Simulation summary

## tetragonal CoPdSn (P4/nmm)
MACE-MPA-0 (machine-learned potential) results
elastic constant C11: 87.43 GPa
elastic constant C12: 50.22 GPa
elastic constant C13: 258.9 GPa
elastic constant C33: -160.2 GPa
elastic constant C44: -70.77 GPa